BEEF-vdW predicts that hexagonal Cs₅KAs₂ (space group P6̄m2) has a unit cell volume (8 atoms) of 408.9 Å³. hybrid DFT (HSE06) predicts that rhombohedral Mg₃PtPd₈ (space group R3̄m) has a cell volume V (hexagonal axes, 36 atoms) of 612.3 Å³ and a volume per atom of 17.01 Å³. SevenNet-l3i5+D3(BJ) (machine-learned potential) predicts that hexagonal HgS (space group P6₃mc) has a unit cell volume of 312.7 Å³, a number of formula units Z of 6 and a volume per atom of 26.06 Å³. rVV10 predicts that AlB2-type UB₂ has a unit cell volume (Z = 1) of 34.05 Å³. PET-OMAD-S (machine-learned potential) gives cubic TiCoBi (space group F4̄3m) a cell volume V (Z = 4) of 210.5 Å³. DFT-PBEsol gives NaCl-type ZnTe a volume of the conventional unit cell (Z = 4) of 180.4 Å³ and a volume per atom of 22.55 Å³. SevenNet-0 (machine-learned potential) predicts that hexagonal SrPdO₃ (space group P6₃22) has a unit cell volume of 157.5 Å³, a number of formula units Z of 2 and a volume per atom of 15.75 Å³. r²SCAN+rVV10 gives monoclinic InAl₇N₈ (space group Cm) a volume of the conventional unit cell of 350.4 Å³ and a number of formula units Z of 2. DFT (r2SCAN) gives monoclinic Sr₂GdOsO₆ (space group C2/m) a unit cell volume of 282.2 Å³ and a number of atoms in the cell of 20. DFT (r2SCAN) gives PbCdSn3Te5 (space group Cm) a cell volume V of 640.4 Å³, a number of atoms in the cell of 20 and a volume per atom of 32.02 Å³. DFT (LDA) gives orthorhombic In₄GaAs₅ (space group Imm2) a volume of the unit cell of 529.7 Å³, a number of formula units Z of 2 and a volume per atom of 26.49 Å³. DFT (r2SCAN) gives monoclinic K₃Ca₂NpO₆ (space group C2/m) a cell volume of 384.7 Å³, a number of atoms in the cell of 24 and a volume per atom of 16.03 Å³. DFT-PBEsol predicts that tetragonal Ta₂VPt (space group P4/mmm) has a unit-cell volume of 63.19 Å³ and a number of atoms in the cell of 4. DFT (r2SCAN) gives tetragonal Ca₂Pt₄As₂P (space group I4̄m2) a unit cell volume of 340.2 Å³ and a number of formula units Z of 2. PET-OMAD-S (machine-learned potential) predicts that orthorhombic CuGe₂As₃ (space group Imm2) has a unit-cell volume (12 atoms) of 262.1 Å³. DFT-PBE gives In4P3N (space group P-43m) a volume of the conventional unit cell of 188.1 Å³ and a number of formula units Z of 1. PET-OMat-S (machine-learned potential) predicts that tetragonal YOs₂Si₂ (space group I4/mmm) has a volume of the unit cell (Z = 2) of 169.0 Å³. hybrid DFT (HSE06) gives Ca3ZnN (space group Pm-3m) a cell volume (Z = 1) of 117.1 Å³. DFT-PBEsol gives Zn8Ge (space group I4/mmm) a cell volume V (18 atoms) of 264.9 Å³. DFT (r2SCAN) predicts that tetragonal CaPbS₂ (space group P4/mmm) has a unit cell volume of 100.3 Å³ and a number of atoms in the cell of 4. DFT (r2SCAN) gives orthorhombic CsEr₂Cu₃S₅ (space group Cmcm) a volume of the unit cell (Z = 4) of 914.3 Å³. PET-OMat-S (machine-learned potential) gives tetragonal W₂RuCu (space group P4/mmm) a cell volume (4 atoms) of 57.83 Å³. hybrid DFT (HSE06) predicts that InAl3BN5 (space group R3m) has a unit-cell volume (hexagonal axes, Z = 3) of 313.0 Å³ and a volume per atom of 10.43 Å³. DFT (r2SCAN) gives CsRbBr6 (space group I422) a unit cell volume of 637.1 Å³, a number of formula units Z of 2 and a volume per atom of 39.82 Å³.